Computed values

NbTe3 [P21/m] by r²SCAN+rVV10 => hull distance 15 meV per atom, cohesive energy per atom 4.00 eV atom⁻¹, DOS at the Fermi level 0.22 per eV per atom, bare Sommerfeld coefficient 2.04 mJ/(mol K²), density 7.16 g cm⁻³, energy of formation including the spin-orbit interaction -0.425 eV atom⁻¹
MoFe2Ni9 [P4/mmm] by DFT-r2SCAN => hull distance 45 meV per atom, cohesive energy per atom 4.80 eV atom⁻¹, DOS at the Fermi level 0.65 per eV per atom, bare Sommerfeld coefficient 18.4 mJ/(mol K²), density 9.17 g cm⁻³
La4MgMn3O12 [P-1] by r²SCAN+U => hull distance 2 meV per atom, DOS at the Fermi level 0.07 per eV per atom, bare Sommerfeld coefficient 3.2 mJ/(mol K²), density 6.52 g cm⁻³
MnAu8Al2 [P-1] by DFT-r2SCAN => hull distance 25 meV per atom, cohesive energy per atom 3.68 eV atom⁻¹, DOS at the Fermi level 0.26 per eV per atom, bare Sommerfeld coefficient 6.7 mJ/(mol K²), density 14.68 g cm⁻³, energy of formation including the spin-orbit interaction -0.253 eV atom⁻¹
Fe3NiN [Cmcm] by DFT-r2SCAN => hull distance 89 meV per atom, cohesive energy per atom 4.71 eV atom⁻¹, DOS at the Fermi level 0.48 per eV per atom, bare Sommerfeld coefficient 5.60 mJ/(mol K²), density 7.64 g cm⁻³
PdCrO4 [I41md] by DFT-r2SCAN => hull distance 33 meV per atom, cohesive energy per atom 4.46 eV atom⁻¹, DOS at the Fermi level 0.20 per eV per atom, bare Sommerfeld coefficient 2.88 mJ/(mol K²), density 6.16 g cm⁻³
ScNbSb [Pnma] by DFT-r2SCAN => hull distance 71 meV per atom, cohesive energy per atom 5.01 eV atom⁻¹, DOS at the Fermi level 0.46 per eV per atom, bare Sommerfeld coefficient 3.24 mJ/(mol K²), density 6.78 g cm⁻³, energy of formation including the spin-orbit interaction -0.676 eV atom⁻¹
K2MnAuS4 [Fddd] by r²SCAN+rVV10 => hull distance 166 meV per atom, cohesive energy per atom 3.45 eV atom⁻¹, DOS at the Fermi level 0.10 per eV per atom, bare Sommerfeld coefficient 1.92 mJ/(mol K²), density 3.84 g cm⁻³, energy of formation including the spin-orbit interaction -0.773 eV atom⁻¹
Y2PtGe6 [Cmce] by DFT-r2SCAN => hull distance 0.0 meV per atom, cohesive energy per atom 4.79 eV atom⁻¹, DOS at the Fermi level 0.18 per eV per atom, bare Sommerfeld coefficient 3.78 mJ/(mol K²), density 7.52 g cm⁻³, energy of formation including the spin-orbit interaction -0.656 eV atom⁻¹
YHf4Zn5 [P4/mmm] by DFT-r2SCAN => hull distance 47 meV per atom, cohesive energy per atom 3.94 eV atom⁻¹, DOS at the Fermi level 0.37 per eV per atom, bare Sommerfeld coefficient 8.7 mJ/(mol K²), density 10.15 g cm⁻³, energy of formation including the spin-orbit interaction -0.249 eV atom⁻¹
Fe5Rh2Pt5 [C2/m] by DFT-r2SCAN => hull distance 91 meV per atom, cohesive energy per atom 5.43 eV atom⁻¹, DOS at the Fermi level 0.69 per eV per atom, bare Sommerfeld coefficient 19.6 mJ/(mol K²), density 14.4 g cm⁻³, energy of formation including the spin-orbit interaction -0.200 eV atom⁻¹
Mg5Pd2Zn [Pbam] by DFT-r2SCAN => hull distance 54 meV per atom, cohesive energy per atom 2.67 eV atom⁻¹, DOS at the Fermi level 0.30 per eV per atom, bare Sommerfeld coefficient 5.68 mJ/(mol K²), density 4.79 g cm⁻³
beta-MoGe2 [I4/mmm] by DFT-r2SCAN => hull distance 47 meV per atom, cohesive energy per atom 4.56 eV atom⁻¹, DOS at the Fermi level 0.12 per eV per atom, bare Sommerfeld coefficient 0.81 mJ/(mol K²), density 8.88 g cm⁻³ [measured: density 8.91 g/cm³ (β, MoSi2 type, X-ray)]
Pd2AuO4 [I41/a] by DFT-r2SCAN => hull distance 0.0 meV per atom, cohesive energy per atom 3.72 eV atom⁻¹, DOS at the Fermi level 0.18 per eV per atom, bare Sommerfeld coefficient 2.94 mJ/(mol K²), density 9.30 g cm⁻³, energy of formation including the spin-orbit interaction -0.447 eV atom⁻¹
Pt2RhGe [Fmmm] by DFT-r2SCAN => hull distance 36 meV per atom, cohesive energy per atom 5.51 eV atom⁻¹, DOS at the Fermi level 0.86 per eV per atom, bare Sommerfeld coefficient 8.12 mJ/(mol K²), density 15.9 g cm⁻³, energy of formation including the spin-orbit interaction -0.324 eV atom⁻¹
TaNi2Pt8 [C2/m] by DFT-r2SCAN => hull distance 48 meV per atom, cohesive energy per atom 6.03 eV atom⁻¹, DOS at the Fermi level 0.92 per eV per atom, bare Sommerfeld coefficient 23.9 mJ/(mol K²), density 19.03 g cm⁻³, energy of formation including the spin-orbit interaction -0.317 eV atom⁻¹
V6MoSi [Pm-3] by DFT-r2SCAN => hull distance 66 meV per atom, cohesive energy per atom 5.03 eV atom⁻¹, DOS at the Fermi level 0.63 per eV per atom, bare Sommerfeld coefficient 11.92 mJ/(mol K²), density 6.66 g cm⁻³
Mg5NiPd2In2 [P4/mbm] by DFT-r2SCAN => hull distance 105 meV per atom, cohesive energy per atom 2.92 eV atom⁻¹, DOS at the Fermi level 0.32 per eV per atom, bare Sommerfeld coefficient 7.5 mJ/(mol K²), density 5.53 g cm⁻³
La2AgSnSe5 [Cmc21] by r²SCAN+rVV10 => hull distance 97 meV per atom, cohesive energy per atom 4.57 eV atom⁻¹, DOS at the Fermi level 0.34 per eV per atom, bare Sommerfeld coefficient 7.20 mJ/(mol K²), density 6.49 g cm⁻³, energy of formation including the spin-orbit interaction -1.394 eV atom⁻¹
LaCuZn3 [P63/mmc] by DFT-r2SCAN => hull distance 85 meV per atom, cohesive energy per atom 2.70 eV atom⁻¹, DOS at the Fermi level 0.47 per eV per atom, bare Sommerfeld coefficient 5.60 mJ/(mol K²), density 7.10 g cm⁻³
BaAu5Ga2 [Pnma] by DFT-r2SCAN => hull distance 0.0 meV per atom, cohesive energy per atom 3.62 eV atom⁻¹, DOS at the Fermi level 0.31 per eV per atom, bare Sommerfeld coefficient 5.92 mJ/(mol K²), density 12.63 g cm⁻³, energy of formation including the spin-orbit interaction -0.515 eV atom⁻¹
YRhGaAl4 [P4/mmm] by DFT-r2SCAN => hull distance 43 meV per atom, cohesive energy per atom 4.50 eV atom⁻¹, DOS at the Fermi level 0.25 per eV per atom, bare Sommerfeld coefficient 4.06 mJ/(mol K²), density 4.90 g cm⁻³
Sc3HfPt2 [Pmc21] by DFT-r2SCAN => hull distance 36 meV per atom, cohesive energy per atom 5.96 eV atom⁻¹, DOS at the Fermi level 0.84 per eV per atom, bare Sommerfeld coefficient 11.88 mJ/(mol K²), density 9.65 g cm⁻³, energy of formation including the spin-orbit interaction -0.990 eV atom⁻¹
Y2RhSi [Amm2] by DFT-r2SCAN => hull distance 31 meV per atom, cohesive energy per atom 5.48 eV atom⁻¹, DOS at the Fermi level 0.59 per eV per atom, bare Sommerfeld coefficient 5.56 mJ/(mol K²), density 5.85 g cm⁻³